K2Pb2Se3 (space group C2/m); r2SCAN; mass per unit volume: 4.619 g/cm3; mean NN distance: 2.952 Å; unit-cell parameter a: 14.72 Å; b: 4.515 Å; c-axis lattice parameter: 8.128 Å; lattice parameter β (conventional cell): 103.9 deg
La4CoNi16Ru3 (space group P-6); r2SCAN; mass per unit volume: 8.72 g/cm3; energy relative to the most stable decomposition products: 51 meV atom⁻¹; cohesive energy: 4.90 eV atom⁻¹; density of states at the Fermi energy: 0.88 per eV per atom
RbCd4P2Bi (space group R-3m); r2SCAN; mass per unit volume: 5.925 g/cm3; mean NN distance: 2.764 Å; unit-cell parameter a: 4.500 Å; c-axis lattice parameter: 38.65 Å; average distance from the Bi site to its 6 nearest neighbors: 2.977 Å
Sr3V4O12 (space group Im-3m); r2SCAN; mass per unit volume: 5.05 g/cm3; energy relative to the most stable decomposition products: 109 meV atom⁻¹; cohesive energy: 5.94 eV atom⁻¹; density of states at the Fermi energy: 0.23 per eV per atom
Sr2MgCu4Ga3 (space group P-4m2); r2SCAN; mass per unit volume: 5.66 g/cm3
ScZrNi4B4C2 (space group P4mm); r2SCAN; mass per unit volume: 6.03 g/cm3; energy relative to the most stable decomposition products: 51 meV atom⁻¹; cohesive energy: 6.21 eV atom⁻¹; density of states at the Fermi energy: 0.47 per eV per atom
Y2Cr3Al (space group R-3m); r2SCAN (remark: doubtful: a missing or small moment may come from starting with too little spin, or none); mass per unit volume: 5.768 g/cm3; mean NN distance: 2.738 Å; unit-cell parameter a: 5.110 Å; c-axis lattice parameter: 13.78 Å; average distance from the Cr site to its 6 nearest neighbors: 2.613 Å
cubic lead hafnium oxide; r2SCAN+rVV10; mass per unit volume: 10.30 g/cm3; energy relative to the most stable decomposition products: 52 meV atom⁻¹; cohesive energy: 6.44 eV atom⁻¹
L10 CuAu; r2SCAN+rVV10; mass per unit volume: 15.12 g/cm3; energy relative to the most stable decomposition products: -9 meV atom⁻¹; cohesive energy: 4.03 eV atom⁻¹; density of states at the Fermi energy: 0.28 per eV per atom [experimental value: CuAu (tetra-auricupride, P4/mmm): density 15.03 g/cm³]
CaTeSe2 (space group P4mm); PBEsol; mass per unit volume: 5.099 g/cm3; mean NN distance: 2.844 Å; unit-cell parameter a: 5.226 Å; c-axis lattice parameter: 3.883 Å; average distance from the Ca site to its 8 nearest neighbors: 3.256 Å
a-Ge-Se-Te (35 at.% Se and 30 at.% Te, balance Ge); r2SCAN+rVV10 (remark: a learned potential made the glass); mass density ρm: 4.846 g/cm3; Young's modulus: 20.564 GPa; mean coordination number (MCN): 2.717; average nearest-neighbor bond length: 2.511 Å; ΔEf: -0.079 eV atom⁻¹
Co-Hf-Si-B metallic glass (17 at.% Hf, 9 at.% Si and 7 at.% B, balance Co); r2SCAN (remark: a learned potential made the glass); mass density ρm: 9.970 g/cm3; ΔEf: -0.148 eV atom⁻¹
AlTe (space group P-6m2); r2SCAN; mass per unit volume: 3.93 g/cm3; energy relative to the most stable decomposition products: -2 meV atom⁻¹; cohesive energy: 3.40 eV atom⁻¹
amorphous Si51B32Ge17 oxide; r2SCAN+rVV10 (remark: a learned potential made the glass); mass density ρm: 2.359 g/cm3; Young's modulus: 41.890 GPa; mean cationic coordination number ⟨CN⟩: 3.679; average nearest-neighbor bond length: 1.578 Å; ΔEf: -2.604 eV atom⁻¹
amorphous hafnium tantalum oxide (Ta/(Hf+Ta) = 0.34); r2SCAN+rVV10 (remark: a learned potential made the glass); mass density ρm: 8.992 g/cm3; Young's modulus: 130.582 GPa; mean cationic coordination number ⟨CN⟩: 6.207; average nearest-neighbor bond length: 2.067 Å; ΔEf: -3.469 eV atom⁻¹
CoInSn2 (space group Cmcm); r2SCAN; mass per unit volume: 7.99 g/cm3; energy relative to the most stable decomposition products: 39 meV atom⁻¹; cohesive energy: 3.38 eV atom⁻¹; density of states at the Fermi energy: 0.32 per eV per atom
MoReAl2Si2 (space group P4mm); r2SCAN; mass per unit volume: 7.83 g/cm3; energy relative to the most stable decomposition products: 51 meV atom⁻¹; cohesive energy: 5.37 eV atom⁻¹; density of states at the Fermi energy: 0.47 per eV per atom
Cs15RbSn8Br12Cl36 (space group Pmm2); r2SCAN; mass per unit volume: 3.67 g/cm3; energy relative to the most stable decomposition products: 4 meV atom⁻¹; cohesive energy: 3.09 eV atom⁻¹
AgBi2GaO5 (space group Pc); r2SCAN+rVV10; mass per unit volume: 8.37 g/cm3; energy relative to the most stable decomposition products: 69 meV atom⁻¹; cohesive energy: 4.17 eV atom⁻¹
LuNi2B2C (space group I4/mmm); r2SCAN; mass per unit volume: 8.67 g/cm3; energy relative to the most stable decomposition products: -19 meV atom⁻¹; cohesive energy: 6.16 eV atom⁻¹; density of states at the Fermi energy: 0.54 per eV per atom
amorphous Sb22Ge18S60; a learned potential; ρ_mass: 3.479 g/cm3; atomic density: 35.453 atoms/nm³; average CN: 2.624
SbTe2 (space group P-3m1); r2SCAN+rVV10; mass per unit volume: 6.56 g/cm3; energy relative to the most stable decomposition products: 64 meV atom⁻¹; cohesive energy: 2.64 eV atom⁻¹; density of states at the Fermi energy: 0.68 per eV per atom
GeS (germanium(II) sulfide) (space group Cmc21); r2SCAN+D4; mass per unit volume: 4.02 g/cm3; energy relative to the most stable decomposition products: 24 meV atom⁻¹ [experimental value: GeS (amorphous): density 3.31 g/cm³ (red-brown form, specific gravity)]
orthorhombic elemental iodine; r2SCAN+D3(BJ); mass per unit volume: 5.064 g/cm3; mean NN distance: 2.772 Å; unit-cell parameter a: 7.452 Å; b: 4.555 Å; c-axis lattice parameter: 9.808 Å; avg. 1NN shell distance (I site): 2.772 Å [experimental value: density 4.93 g/cm³ (rhombic), a = 4.78, c = 9.77 Å (on the paper's own axes)]